triclinic C₁₅H₁₃ClN₂O₃ (space group P1̄, #2) was studied in r2SCAN+rVV10, where its 2p orbital population per N atom (occupied states) equals 3.5, its occupied N 2p band centre relative to the VBM equals -5.23 eV, its 3p orbital population per Cl atom (occupied states) equals 5.7 and its occupied Cl 3p band centre relative to the VBM equals -0.58 eV. Within r2SCAN+rVV10, Tl2Bi2US6 (space group C2/m) is found to have a ΔE_hull of 28 meV atom⁻¹, a cohesive energy of 3.94 eV atom⁻¹, a density of 6.60 g/cm^3 and a formation enthalpy with spin-orbit coupling of -0.735 eV atom⁻¹. Within DFT-r2SCAN, rhombohedral Zn₂Au₄MgSr (space group R3̄m, #166) is found to have a worst-axis resistivity scaling figure of merit ρ_0 × λ of 30.6 ×10⁻¹⁶ Ω m². monoclinic MoNb₂Te₆ (space group C2/m, #12) (-1% (100) biaxial strain) was studied in rev-vdW-DF2, where its strain energy E_s equals 1.710 meV atom⁻¹ and its ⟨σ_∥⟩ (tension positive) equals -0.920 GPa. Within DFT-r2SCAN, rhombohedral In₄MgLaO₈ (space group R3m, #160) is found to have an elastic constant C11 of 203 GPa, an elastic constant C12 of 120 GPa, an elastic constant C13 of 103 GPa, an elastic constant C33 of 179 GPa, an elastic constant C44 of 29.0 GPa and an elastic constant C14 of 10.7 GPa. cubic Pt₂Nb₃N (space group P4₁32, #213) was studied in DFT-r2SCAN, where its ε_2 at 0.5 eV excluding the intraband (Drude) term equals 146, its ε_2 at 0.75 eV excluding the intraband (Drude) term equals 88, its ε_2 at 1 eV excluding the intraband (Drude) term equals 49, its ε_2 at 1.25 eV excluding the intraband (Drude) term equals 33, its ε_2 at 1.5 eV excluding the intraband (Drude) term equals 30 and its ε_2 at 2 eV excluding the intraband (Drude) term equals 25. monoclinic Sn₂TiWSe₈ (space group C2/m, #12) was studied in TPSS, where its theoretical E_g equals 0.00 eV. tetragonal Rb₂SeBr₄ (space group I4/mmm, #139) was studied in DFT-HSE06, where its average volume per atom equals 39.9 Å³/atom. monoclinic In₂Ge₂ScGaSe₆ (space group C2, #5) was studied in revTPSS (remark: doubtful: it includes the strain energy of another functional's geometry), where its formation energy from the elements equals -0.59 eV atom⁻¹. Within DFT-r2SCAN, tetragonal Rb₂NaCmF₆ (space group I4/m, #87) is found to have a theoretical band-gap energy (incl. SOC) of 3.62 eV. Within DFT-r2SCAN, tetragonal TaCoO₄ (space group P4̄2₁m, #113) is found to have a formation energy from the elements of -2.31 eV atom⁻¹. Ti substituting for Al in α-Al₄SiC₄ (2b position, fractional coordinates 1/3, 2/3, 0.08) was studied in DFT-HSE06 (remark: further charges may be stable), where its (0/+1) defect level above the top of the valence band equals 1.91 eV and its (0/+1) defect level below the bottom of the conduction band equals 0.02 eV. monoclinic Zn₂TeO₅ (space group C2/c, #15) was studied in DFT-HSE06, where its magnetization M equals 0.00 μB per atom. Within PET-OMat-S (machine-learned potential), tetragonal ordered Hf₂Mo₀.₇₅W₀.₂₅Pb (space group I4/mmm, #139) (remark: doubtful: it relaxed to a cell whose proportions differ from the given one's by over 8%) is found to have an average volume per atom of 21.1 Å³/atom. Within r2SCAN+SOC, a (010)-oriented monoclinic Li₃SbNi₂O₆ surface (space group C2/m, #12) (4.5 Å thin film) is found to have a theoretical E_g of 1.03 eV. Within DFT-r2SCAN, monoclinic Sc₂Ho₃S₇ (space group Cm, #8) is found to have a density of 5.34 g/cm^3, a formation energy with respect to competing phases of 4 meV atom⁻¹ and a density of states at the Fermi level of 0.12 per eV per atom.